DFT results

GaPd6Ba2As (#166) by GGA-PBEsol → unit-cell volume (hexagonal axes) 639.6 Å³, number of atoms in the cell 30, volume per atom 21.32 Å³
zirconium triselenide (ZrSe3) (#11) by r2SCAN-L → unit-cell volume (8 atoms) 199.9 Å³
ThSiSe (I4/mmm) by HSE12s → cell volume (12 atoms) 280.4 Å³
BaAuInGe2 (I4mm) by r²SCAN → volume of the unit cell 246.6 Å³, number of atoms in the cell 10, volume per atom 24.66 Å³